First-principles data

r2SCAN+rVV10 gives orthorhombic Cs₂Ni₂PtSe₄ (space group #69) a cell volume of 954.4 Å³ and a number of atoms in the cell of 36.